Calculated properties

According to r²SCAN+rVV10, Ca<sub>2</sub>InAlSe<sub>5</sub> in Cmc2<sub>1</sub> has a distance to the convex hull of 36 meV/atom, a cohesive energy of 4.18 eV per atom and a ρ of 4.68 g cm⁻³.
At the DFT-r2SCAN level, Hf<sub>3</sub>RuCu<sub>2</sub> in P4/mmm (remark: metallic, and in good metals electrons carry most of the heat) shows a B/G ratio of 2.48, a longitudinal speed of sound of 4.40 km s⁻¹, a transverse sound velocity of 2.26 km s⁻¹, a Debye-averaged speed of sound of 2.53 km s⁻¹, a θ<sub>D</sub> of 294 K and a κ<sub>ph</sub>,min of 0.76 W/m-K.
At the DFT-r2SCAN level, Lu2OsAl3 in P63/mmc shows a ρ of 8.86 g cm⁻³, a decomposition energy (negative if stable) of 170 meV/atom, a cohesive energy of 5.07 eV per atom and a density of states at the Fermi energy of 0.19 per eV per atom.
According to DFT-r2SCAN, the (110) face of L10 TiGa (TiGa-terminated, with TiGa beneath) has a shift of the outer Ti atoms toward the vacuum, relative to the slab midplane of 0.00 Å and a shift of the outer Ga atoms toward the vacuum, relative to the slab midplane of 0.04 Å.
At the DFT-r2SCAN level, Cu<sub>2</sub>PdTe<sub>4</sub> in Imma shows an occupation n_3d per Cu atom of 9.7, a mean energy of the filled copper 3d states measured from the Fermi level of -3.10 eV, an occupation n_4d per Pd atom of 9.1, a mean energy of the filled palladium 4d states measured from the Fermi level of -3.88 eV, an occupation n_5s per Te atom of 1.9 and a mean energy of the filled tellurium 5s states measured from the Fermi level of -11.62 eV.
According to r²SCAN+U, Ag2CuMnO4 in P2/m (at 600 K) has a κ<sub>ph</sub> of 5.7 W/m-K, an isotopically pure lattice thermal conductivity of 5.8 W/m-K, a phonon thermal conductivity for a grain size of 100 nm of 4.8 W/m-K, a phonon thermal diffusivity of 1.8 mm²/s, a C<sub>V</sub> per unit volume of 3.24 MJ/(m³ K) and a heat-capacity-weighted anharmonic phonon linewidth as a percentage of frequency of 3.6.
According to PET-OMAD-S (machine-learned potential), InGa<sub>3</sub>Al<sub>2</sub>As<sub>6</sub> in Cm has a lowest optical phonon frequency at Γ (imaginary shown as negative) of 39.12 cm-1.
At the r²SCAN+rVV10 level, Nd<sub>3</sub>S<sub>2</sub>Cl<sub>5</sub> in P2<sub>1</sub>/c (remark: 4f levels left out) shows a theoretical min. direct gap of 3.54 eV.